At the GGA-PBEsol level, rock-salt CaS (biaxially strained by -1.6% in the (111) plane) shows an energy difference ΔE with respect to the unstrained lattice of 4.354 meV/atom and a mean in-plane stress (negative in compression) of -1.977 GPa.
At the PET-OMat-S+D3(BJ) (machine-learned potential) level, a sheet of InGa2Se3 in Cm (2 layers) shows a cleaving energy of 0.31 J/m^2.